{"compound": "Hf₄N₃", "space_group": "R3̄m", "method": "PBEsol", "volume of the conventional unit cell (hexagonal axes) [Å³]": 273.0, "number of atoms in the cell": 21}
{"compound": "WC-type tantalum monocarbide", "method": "LDA", "unit cell volume (Z = 1) [Å³]": 22.18}
{"compound": "K₂Na₂PoS", "space_group": "P4/nmm", "method": "r2SCAN", "conventional cell volume (12 atoms) [Å³]": 375.9, "volume per atom [Å³]": 31.33}
{"compound": "YInN₂", "space_group": "P4̄m2", "method": "MACE-MPA-0+D3(BJ) (machine-learned potential)", "cell volume V [Å³]": 68.46, "number of atoms in the cell": 4}
{"compound": "CsCuMoO4", "space_group": "I-4", "method": "r2SCAN+U", "volume of the conventional unit cell [Å³]": 290.1, "number of atoms in the cell": 14}
{"compound": "Th2ONTe2", "space_group": "Immm", "method": "r2SCAN+rVV10", "volume of the conventional unit cell [Å³]": 560.4, "number of formula units Z": 4, "volume per atom [Å³]": 23.35}
{"compound": "CoFe₃Ni₄", "space_group": "P4/mmm", "method": "PET-OMat-S (machine-learned potential)", "unit cell volume [Å³]": 88.74, "number of atoms in the cell": 8, "volume per atom [Å³]": 11.09}
{"compound": "dinickel boride (Ni₂B)", "space_group": "I4/mmm", "method": "BEEF-vdW", "unit cell volume [Å³]": 58.12, "number of atoms in the cell": 6}
{"compound": "Y₃InIr₄O₁₄", "space_group": "R3̄m", "method": "PBEsol", "cell volume V (hexagonal axes, 66 atoms) [Å³]": 767.7, "volume per atom [Å³]": 11.63}
{"compound": "CuGaSi₂As₄", "space_group": "P4̄2c", "method": "HSE06", "unit cell volume [Å³]": 338.6, "number of formula units Z": 2}
{"compound": "CsCu₂VTe₄", "space_group": "Pma2", "method": "r2SCAN", "volume of the unit cell [Å³]": 570.7, "number of atoms in the cell": 16}
{"compound": "Si₃ZrO₈", "space_group": "Cmmm", "method": "r2SCAN", "cell volume V (Z = 2) [Å³]": 240.1}
{"compound": "kotoite (Mg₃B₂O₆)", "method": "MACE-MPA-0 (machine-learned potential)", "unit cell volume [Å³]": 211.6, "number of atoms in the cell": 22}
{"compound": "Na₂ZnO₂", "space_group": "I4/mmm", "method": "HSE06", "unit cell volume (10 atoms) [Å³]": 145.9, "volume per atom [Å³]": 14.59}
{"compound": "TiAl₆", "space_group": "C2/m", "method": "r2SCAN", "unit cell volume (Z = 2) [Å³]": 226.3}
{"compound": "CeRh₃", "space_group": "Pm3̄m", "method": "revPBE", "unit cell volume (4 atoms) [Å³]": 67.92}
{"compound": "CsSrNpBr6", "space_group": "P-31c", "method": "r2SCAN+U", "unit cell volume (Z = 2) [Å³]": 821.0}
{"compound": "Ga4PAs3", "space_group": "P3m1", "method": "PW91", "conventional cell volume [Å³]": 185.5, "number of formula units Z": 1, "volume per atom [Å³]": 23.19}
{"compound": "Pb2HfTiO6", "space_group": "Fm-3m", "method": "r2SCAN", "unit-cell volume [Å³]": 522.1, "number of atoms in the cell": 40}
{"compound": "MnTiF₅", "space_group": "P1̄", "method": "r2SCAN", "unit-cell volume [Å³]": 179.5, "number of formula units Z": 2, "volume per atom [Å³]": 12.82}
{"compound": "chlorargyrite (silver(I) chloride)", "method": "HSE06", "unit cell volume [Å³]": 176.9, "number of atoms in the cell": 8}
{"compound": "zinc-blende aluminium nitride", "method": "PW91", "volume of the conventional unit cell [Å³]": 85.16, "number of atoms in the cell": 8, "volume per atom [Å³]": 10.65}
{"compound": "SrBi₂Se₄", "space_group": "Imma", "method": "r2SCAN+rVV10", "unit cell volume (Z = 4) [Å³]": 868.0}
{"compound": "GeSb2Te4", "space_group": "I-4m2", "method": "PBE", "conventional cell volume (14 atoms) [Å³]": 459.8}